Q: What does rev-vdW-DF2 give for 1T-VSe2 (P-3m1)?
A: The local spin moment on V is 0.56 μ_B.